{"compound": "Cd2ZnSSe2", "space_group": "P3m1", "method": "GGA-PBEsol", "remark": "without LO-TO splitting", "highest zone-center phonon frequency [cm⁻¹]": 303}